compound  space group  case  method  remark  pair binding energy (negative = bound) [eV]
CCu4Se7Sn2Zn2  Cm  far configuration  DFT-PBEsol  doubtful  -0.102
Ag4F13Ga2Mg2O  Pm  far configuration  DFT-r2SCAN  doubtful: the reference from which the result counts may be unsound  0.936